formula & space group & functional & result \\
\hline
Lu$_2$CdS$_4$ & I-42d & r²SCAN & conventional cell volume 645.1 Å³; number of atoms in the cell 28; volume per atom 23.04 Å³ \\
In$_3$Ga$_2$AlN$_6$ & P3m1 & PET-OMat-S+D3(BJ) (machine-learned potential) & conventional cell volume (Z = 1) 160.7 Å³ \\